[r2SCAN] monoclinic ZrCr₂Se₄ (space group C2/m, #12): on-site magnetic moment m_Cr = 3.31 Bohr magnetons, on-site magnetic moment m_Zr = 0.35 Bohr magnetons